## cadmium fluoride (CdF₂) (P4₂/mnm)
hybrid DFT (HSE06) results
conventional cell volume: 93.06 Å³
number of atoms in the cell: 6

## YGaAl₂ (P4/mmm)
DFT (PBEsol) results
conventional cell volume: 74.61 Å³
number of formula units Z: 1
volume per atom: 18.65 Å³

## BaAgSb (P-6m2)
r2SCAN+rVV10 results
conventional cell volume: 94.29 Å³
number of atoms in the cell: 3
volume per atom: 31.43 Å³

## Ta2Se3 (P21/m)
PET-OMAD-S (machine-learned potential) results
conventional cell volume (Z = 2): 193.8 Å³

## PtNiGe₂ (P2₁/m)
SevenNet-l3i5 (machine-learned potential) results
conventional cell volume: 122.1 Å³
number of atoms in the cell: 8
volume per atom: 15.26 Å³

## Ca4TaNbP6 (C2)
DFT (PBEsol) results
conventional cell volume: 600.9 Å³
number of formula units Z: 2

## magnesium hafnate (MgHfO₃) (R-3)
DFT (r2SCAN) results
conventional cell volume (hexagonal axes): 343.8 Å³
number of atoms in the cell: 30
volume per atom: 11.46 Å³

## CeHTe (P6₃/mmc)
DFT (r2SCAN) results
conventional cell volume (Z = 2): 133.4 Å³
volume per atom: 22.23 Å³